Calculations on trigonal TaW3S7Se (P3m1, No. 156) with rev-vdW-DF2 yield a volume of the unit cell of 225.0 Å³ and a number of atoms in the cell of 12.
With GGA-PBEsol, we obtain for PbCNi3 (Pm-3m) a volume of the unit cell (Z = 1) of 59.16 Å³.